{"compound": "NbIrIn", "space_group": "P-62m", "method": "PBEsol", "unit cell volume (9 atoms) [Å³]": 152.0}
{"compound": "Rb₄B₄Se₉S₃", "space_group": "P1, No. 1", "method": "PBEsol", "unit cell volume [Å³]": 509.1, "number of formula units Z": 1}
{"compound": "D022 titanium trialuminide", "method": "HSEsol", "unit cell volume [Å³]": 122.9, "number of atoms in the cell": 8}
{"compound": "V₅Ge₃", "space_group": "I4/mcm, No. 140", "method": "MS2", "unit cell volume (32 atoms) [Å³]": 433.9}
{"compound": "FeRhS₄", "space_group": "P2₁/c, No. 14", "method": "r²SCAN", "unit cell volume (Z = 2) [Å³]": 172.1}
{"compound": "Li₂AgIn", "space_group": "F-43m, No. 216", "method": "r²SCAN", "unit cell volume [Å³]": 280.2, "number of atoms in the cell": 16}
{"compound": "Ag₄S₅O", "space_group": "C2, No. 5", "method": "vdW-DF2", "remark": "doubtful: it relaxed to a cell whose proportions differ from the given one's by over 8%", "unit cell volume [Å³]": 432.7, "number of formula units Z": 2}
{"compound": "ordered GaP₀.₄As₀.₆", "space_group": "Imm2, No. 44", "method": "GFN1-xTB (tight binding)", "unit cell volume [Å³]": 466.6, "number of atoms in the cell": 20}
{"compound": "rock-salt LiCl", "space_group": "Fm-3m", "method": "PET-MAD-S 1.6 (machine-learned potential)", "unit cell volume [Å³]": 134.2, "number of atoms in the cell": 8}
{"compound": "BaAgGa₆", "space_group": "P4/mmm, No. 123", "method": "PET-OMat-S (machine-learned potential)", "unit cell volume [Å³]": 176.0, "number of formula units Z": 1, "volume per atom [Å³]": 21.99}
{"compound": "Gd(SeO₃)Cl", "space_group": "Pnma, No. 62", "method": "r²SCAN", "unit cell volume [Å³]": 460.3, "number of atoms in the cell": 24, "volume per atom [Å³]": 19.18}
{"compound": "KZnP", "space_group": "P6₃/mmc, No. 194", "method": "LAK", "unit cell volume [Å³]": 147.6, "number of formula units Z": 2}
{"compound": "TiMn₂Fe₅", "space_group": "I4/mmm, No. 139", "method": "PBEsol", "remark": "doubtful", "unit cell volume [Å³]": 175.0, "number of formula units Z": 2}
{"compound": "LiAlBr4", "space_group": "Cmmm", "method": "PBE+D3(BJ)", "unit cell volume (Z = 2) [Å³]": 294.4, "volume per atom [Å³]": 24.53}
{"compound": "Re₂Rh₂Ir", "space_group": "Cmcm, No. 63", "method": "r²SCAN", "unit cell volume (20 atoms) [Å³]": 281.2}
{"compound": "hafnium germanate", "space_group": "P4/nbm, No. 125", "method": "SevenNet-0 (machine-learned potential)", "unit cell volume [Å³]": 125.0, "number of formula units Z": 2}